Simulation summary

Li2Sb in P-62c, holes / HSE06 with spin–orbit coupling / maximum PF/τ at 300 K: 1.6 ×10¹⁰ W/(m K² s) / maximum PF/τ at 600 K: 2.1 ×10¹⁰ W/(m K² s) / maximum PF/τ at 900 K: 2.4 ×10¹⁰ W/(m K² s)
TaPtTe<sub>5</sub> (tantalum platinum telluride) in Cmcm, no. 63, holes / r²SCAN with spin–orbit coupling (remark: The undoped crystal's own electrons and holes change the coefficient by 10 μV/K or more up to 10²¹ per cm³ at 300 K, up to 10²¹ at 600 K and up to 10²¹ at 900 K, and the second set's often at heavier doping and lower temperature too. Those values, of which some even have their sign reversed, hang on the overlap, and on giving electrons and holes the same relaxation time. r2SCAN can close a real gap) / maximum PF/τ at 300 K: 0.28 ×10¹⁰ W/(m K² s) / maximum PF/τ at 600 K: 0.74 ×10¹⁰ W/(m K² s) / maximum PF/τ at 900 K: 1.2 ×10¹⁰ W/(m K² s)
MgHgSe2 in Pmn21, electrons / r²SCAN with spin–orbit coupling / maximum PF/τ at 300 K: 1.4 ×10¹⁰ W/(m K² s) / maximum PF/τ at 600 K: 3.8 ×10¹⁰ W/(m K² s) / maximum PF/τ at 900 K: 6.9 ×10¹⁰ W/(m K² s)
CaBiCuS3 in P21/m, holes / HSE06 with spin–orbit coupling / maximum PF/τ at 300 K: 15 ×10¹⁰ W/(m K² s) / maximum PF/τ at 600 K: 18 ×10¹⁰ W/(m K² s) / maximum PF/τ at 900 K: 20 ×10¹⁰ W/(m K² s)
AlVO<sub>4</sub> (aluminum vanadium oxide) in C2/m, no. 12, holes / r²SCAN with spin–orbit coupling / maximum PF/τ at 300 K: 24 ×10¹⁰ W/(m K² s) / maximum PF/τ at 600 K: 34 ×10¹⁰ W/(m K² s) / maximum PF/τ at 900 K: 40 ×10¹⁰ W/(m K² s)
KTbS<sub>2</sub> (potassium terbium sulfide) in R-3m, no. 166, electrons / HSE / maximum PF/τ at 300 K: 12 ×10¹⁰ W/(m K² s) / maximum PF/τ at 600 K: 34 ×10¹⁰ W/(m K² s) / maximum PF/τ at 900 K: 62 ×10¹⁰ W/(m K² s)
AgMgRhF<sub>6</sub> (silver magnesium rhodium fluoride) in P-31c, no. 163, electrons / HSE06 with spin–orbit coupling (remark: The electrons are so heavy that they may hop rather than move in bands, which the calculation assumes) / maximum PF/τ at 300 K: 15 ×10¹⁰ W/(m K² s) / maximum PF/τ at 600 K: 18 ×10¹⁰ W/(m K² s) / maximum PF/τ at 900 K: 16 ×10¹⁰ W/(m K² s)
luzonite-type In<sub>0.75</sub>Ga<sub>0.25</sub>As in P-43m, no. 215, electrons / r²SCAN with spin–orbit coupling (remark: The undoped crystal's own electrons and holes change the coefficient by 10 μV/K or more up to 10¹⁸ per cm³ at 600 K and up to 10¹⁸ at 900 K, and the second set's often at heavier doping and lower temperature too. Those values hang on the gap, and on giving electrons and holes the same relaxation time. r2SCAN usually makes a gap too narrow. HSE06 gives these bands a gap of 0.48 eV) / (PF/τ)_max (600 K, abs(S) ≥ 100 μV/K): 1.5 ×10¹⁰ W/(m K² s) / (PF/τ)_max (900 K, abs(S) ≥ 100 μV/K): 3.4 ×10¹⁰ W/(m K² s)